{"compound": "monoclinic Ni5As", "space_group": "#12", "method": "r2SCAN", "elastic modulus c11 [GPa]": 280, "elastic modulus c12 [GPa]": 160, "elastic modulus c13 [GPa]": 142, "elastic modulus c22 [GPa]": 263, "elastic modulus c23 [GPa]": 163, "elastic modulus c33 [GPa]": 299}
{"compound": "Ca2IClF2", "space_group": "P4mm", "method": "r2SCAN+rVV10", "electron effective mass in the ab plane [m₀]": 0.75, "electron mass parallel to the c-axis [m₀]": 0.66}
{"compound": "monoclinic Zr2PtGe", "space_group": "#11", "method": "MS0", "average DOS within approximately ±0.2 eV of the Fermi level [states/eV per atom]": 0.692}
{"compound": "rhombohedral YAl3(BO3)3(OH)3", "space_group": "#146", "system": "wavelength: 1064", "method": "at 1064 nm, r2SCAN carried to HSE06's gap by Miller's rule", "largest effective nonlinear optical coefficient d_eff under phase matching at 1064 nm [pm/V]": 1.68, "phase-matched second-harmonic figure of merit d_eff²/n³ at a fundamental wavelength of 1064 nm [pm²/V²]": 0.57, "d_powder(1064 nm) [pm/V]": 1.36, "maximum second-order NLO coefficient d with the second harmonic co-polarized with the 1064 nm pump [pm/V]": 1.97}
{"compound": "Ca12Pd6Sn", "space_group": "Im-3", "method": "r2SCAN", "electronic density of states at the Fermi level N(EF) [per eV per atom]": 0.37}
{"compound": "trigonal CsCaScBr6", "space_group": "#149", "method": "r2SCAN+rVV10", "magnitude of e²qQ/h at the Ca site [MHz]": 0.454, "max. NQR freq. (Ca) [MHz]": 0.097, "main component Vzz of the EFG tensor at Sc [×10²¹ V/m²]": -0.39, "EFG asymmetry (Sc)": 0.00, "magnitude of e²qQ/h at the Sc site [MHz]": 2.08, "max. NQR freq. (Sc) [MHz]": 0.447}
{"compound": "trigonal Dy2Ge6O2Se7", "space_group": "#164", "method": "r2SCAN with the gap of HSE06, with independent particles", "imaginary refractive index k of the film at 365 nm": 3.31, "thin-film refractive index (n) at λ = 365 nm": 2.75}
{"compound": "monoclinic Tl3MnSb2Te6", "space_group": "#12", "method": "r2SCAN+rVV10", "net spin moment [μ_B/atom]": 0.3}